{"formula": "GeNb3S6", "sg": "P6322", "xc": "r2SCAN", "energy above hull [meV/atom]": 0.0, "cohesive energy [eV/atom]": 5.21, "states at Fermi level [per eV per atom]": 0.29, "unenhanced Sommerfeld coefficient [mJ/(mol K²)]": 6.9, "density [g/cm³]": 4.55, "lab value": "GeNb3S6 (2H-NbS2 superstructure, hexagonal): density = 4.64 g/cm³ (calculated from lattice parameters, X-ray)"}
{"formula": "SrMg2ZnGa", "sg": "I4mm", "xc": "r2SCAN", "energy above hull [meV/atom]": 9, "cohesive energy [eV/atom]": 2.18, "states at Fermi level [per eV per atom]": 0.63, "unenhanced Sommerfeld coefficient [mJ/(mol K²)]": 7.45, "density [g/cm³]": 3.74}
{"formula": "Ga2ZnTi3", "sg": "P4/mmm", "xc": "r2SCAN", "energy above hull [meV/atom]": 24, "cohesive energy [eV/atom]": 3.97, "states at Fermi level [per eV per atom]": 0.45, "unenhanced Sommerfeld coefficient [mJ/(mol K²)]": 6.30, "density [g/cm³]": 6.23}
{"formula": "Sn3Y2", "sg": "P-1", "xc": "r2SCAN", "energy above hull [meV/atom]": 34, "cohesive energy [eV/atom]": 4.30, "states at Fermi level [per eV per atom]": 0.47, "unenhanced Sommerfeld coefficient [mJ/(mol K²)]": 5.55, "density [g/cm³]": 6.68, "formation energy with spin-orbit coupling [eV/atom]": -0.692}
{"formula": "divanadium carbide (V2C)", "sg": "R-3m", "xc": "PBEsol+DMFT", "electronic heat capacity coefficient γ [mJ/(mol K²)]": 8.355, "lab value": "VC0.5 (alloy, orthorhombic, Pbcn): Sommerfeld coefficient = 2.27 mJ/(mol K²)"}
{"formula": "Zn4Ir", "sg": "C2/c", "xc": "r2SCAN", "energy above hull [meV/atom]": 0.0, "cohesive energy [eV/atom]": 2.85, "states at Fermi level [per eV per atom]": 0.33, "unenhanced Sommerfeld coefficient [mJ/(mol K²)]": 3.95, "density [g/cm³]": 10.95, "formation energy with spin-orbit coupling [eV/atom]": -0.242}
{"formula": "Ba4AsI2Cl", "sg": "P2/m", "xc": "r²SCAN+rVV10", "energy above hull [meV/atom]": 31, "cohesive energy [eV/atom]": 3.85, "states at Fermi level [per eV per atom]": 0.46, "unenhanced Sommerfeld coefficient [mJ/(mol K²)]": 8.64, "density [g/cm³]": 4.97, "formation energy with spin-orbit coupling [eV/atom]": -1.822}
{"formula": "Tc2P3", "sg": "C2/m", "xc": "r2SCAN", "energy above hull [meV/atom]": 0.0, "cohesive energy [eV/atom]": 5.13, "states at Fermi level [per eV per atom]": 0.27, "unenhanced Sommerfeld coefficient [mJ/(mol K²)]": 3.20, "density [g/cm³]": 6.69}
{"formula": "Sr2NiCuP2", "sg": "P-6m2", "case": "(11-20) surface, 4.0 Å film", "xc": "PBEsol+DMFT", "electronic heat capacity coefficient γ [mJ/(mol K²)]": 12.036}
{"formula": "strontium astatide (SrAt2)", "sg": "P-3m1", "xc": "r²SCAN+rVV10", "vibrational entropy (50 K) [J/(mol K)]": 50.7, "vibrational entropy (100 K) [J/(mol K)]": 93.3, "vibrational entropy (200 K) [J/(mol K)]": 142.5, "vibrational entropy (298 K) [J/(mol K)]": 171.9, "vibrational entropy (600 K) [J/(mol K)]": 223.8, "vibrational entropy (1000 K) [J/(mol K)]": 261.9}
{"formula": "GaInZnSe3S", "sg": "P1", "xc": "r²SCAN+rVV10", "isochoric heat capacity (50 K) [J/(mol K)]": 57.4, "isochoric heat capacity (100 K) [J/(mol K)]": 110.6, "isochoric heat capacity (200 K) [J/(mol K)]": 151.9, "isochoric heat capacity (298 K) [J/(mol K)]": 163.1, "isochoric heat capacity (600 K) [J/(mol K)]": 171.5, "isochoric heat capacity (1000 K) [J/(mol K)]": 173.6}
{"formula": "Ni4PdCo", "sg": "C2/m", "xc": "PBEsol+DMFT", "electronic heat capacity coefficient γ [mJ/(mol K²)]": 162.42}
{"formula": "a-Ti-La-O (cation ratio Ti:La = 66:34)", "xc": "r²SCAN+rVV10", "remark": "a learned potential made the glass", "vibrational entropy at 300 K [k_B per atom]": 2.39, "zero-point energy [meV/atom]": 67.8}
{"formula": "Pt6Fe2V", "sg": "Fmmm", "xc": "r2SCAN", "energy above hull [meV/atom]": 0.0, "cohesive energy [eV/atom]": 5.78, "states at Fermi level [per eV per atom]": 0.57, "unenhanced Sommerfeld coefficient [mJ/(mol K²)]": 12.15, "density [g/cm³]": 17.04, "formation energy with spin-orbit coupling [eV/atom]": -0.414}
{"formula": "Sr2Rh3Ga5", "sg": "Ibam", "xc": "r2SCAN", "energy above hull [meV/atom]": 58, "cohesive energy [eV/atom]": 4.08, "states at Fermi level [per eV per atom]": 0.50, "unenhanced Sommerfeld coefficient [mJ/(mol K²)]": 11.8, "density [g/cm³]": 7.22}
{"formula": "YNiAl5", "sg": "P4/mmm", "xc": "PBEsol+DMFT", "electronic heat capacity coefficient γ [mJ/(mol K²)]": 4.809}